First-principles data

Q: What does RPBE give for IrAl$_5$ (space group R$\bar{3}$c, rhombohedral)?
A: The unit cell volume (hexagonal axes, 36 atoms) is 552.1 Å³.

Task: estimate the rVV10 result for ZrTiS$_4$ (space group P2/m, monoclinic).
Answer: unit cell volume 127.9 Å³, number of formula units Z 1 and volume per atom 21.32 Å³

Task: estimate the r2SCAN+rVV10 result for Sc$_2$SiSe (space group I4$_1$/amd, tetragonal).
Answer: unit cell volume (16 atoms) 325.4 Å³

Task: estimate the GGA-PBE result for TiSi (space group Cmmm).
Answer: unit cell volume 58.42 Å³ and number of formula units Z 2